Sc5Ir4Zn [P4/mmm] / r2SCAN / absorptive part of the interband relative permittivity at 3 eV 7.6 / absorptive part of the interband relative permittivity at 5 eV 18
LaMgAl [P6_3mc] / r2SCAN / absorptive part of the interband relative permittivity at 0.5 eV 42 / absorptive part of the interband relative permittivity at 0.75 eV 51 / absorptive part of the interband relative permittivity at 1 eV 42 / absorptive part of the interband relative permittivity at 1.25 eV 25 / absorptive part of the interband relative permittivity at 1.5 eV 22 / absorptive part of the interband relative permittivity at 2 eV 21
Mg3In6Ga2 [I4/mmm] / r2SCAN / absorptive part of the interband relative permittivity at 0.5 eV 62 / absorptive part of the interband relative permittivity at 0.75 eV 42 / absorptive part of the interband relative permittivity at 1 eV 41 / absorptive part of the interband relative permittivity at 1.25 eV 45 / absorptive part of the interband relative permittivity at 1.5 eV 45 / absorptive part of the interband relative permittivity at 2 eV 40
ordered TiTe0.5S1.5 [Pm] / r2SCAN+rVV10 / absorptive part of the interband relative permittivity at 3 eV 6.7 / absorptive part of the interband relative permittivity at 5 eV 8.3
Y3Rh2Al9 [Immm] / r2SCAN / absorptive part of the interband relative permittivity at 0.5 eV 31 / absorptive part of the interband relative permittivity at 0.75 eV 34 / absorptive part of the interband relative permittivity at 1 eV 34 / absorptive part of the interband relative permittivity at 1.25 eV 35 / absorptive part of the interband relative permittivity at 1.5 eV 30 / absorptive part of the interband relative permittivity at 2 eV 24
Pd4Au4Bi [I4/mmm] / r2SCAN / absorptive part of the interband relative permittivity at 3 eV 11 / absorptive part of the interband relative permittivity at 5 eV 6.0
Hf2CuSi4 [Cmcm] / r2SCAN / absorptive part of the interband relative permittivity at 3 eV 18 / absorptive part of the interband relative permittivity at 5 eV 14
tantalum arsenide (TaAs) [I4_1md] / r2SCAN / absorptive part of the interband relative permittivity at 3 eV 15 / absorptive part of the interband relative permittivity at 5 eV 14
Ba4Cu3Ag [Pmm2] / r2SCAN / absorptive part of the interband relative permittivity at 3 eV 6.2 / absorptive part of the interband relative permittivity at 5 eV 2.2
Zr4Rh7Si6 [Im-3m] / r2SCAN / absorptive part of the interband relative permittivity at 3 eV 18 / absorptive part of the interband relative permittivity at 5 eV 13
Ba2PdGa3Sn4 [P-4m2] / r2SCAN / absorptive part of the interband relative permittivity at 0.5 eV 71 / absorptive part of the interband relative permittivity at 0.75 eV 42 / absorptive part of the interband relative permittivity at 1 eV 33 / absorptive part of the interband relative permittivity at 1.25 eV 26 / absorptive part of the interband relative permittivity at 1.5 eV 23 / absorptive part of the interband relative permittivity at 2 eV 19
Y3RuIn2 [Cmmm] / r2SCAN / absorptive part of the interband relative permittivity at 0.5 eV 38 / absorptive part of the interband relative permittivity at 0.75 eV 45 / absorptive part of the interband relative permittivity at 1 eV 37 / absorptive part of the interband relative permittivity at 1.25 eV 28 / absorptive part of the interband relative permittivity at 1.5 eV 23 / absorptive part of the interband relative permittivity at 2 eV 18